When ZnCaRb2F6 (Fm-3m, cubic) (fixed Rb2CaCdF6 cell) is calculated with GGA-PBEsol, the ε(0) is 15.9.
When NbMgLaCaO6 (Cm, monoclinic) is calculated with r²SCAN, the ε(0) is 35.9.
When MgCd3S4 (P-43m) is calculated with GGA-PBEsol, the ε(0) is 8.8.
When NbCa7Si2N9 (P2_1/m, monoclinic) is calculated with r²SCAN, the ε(0) is 21.8.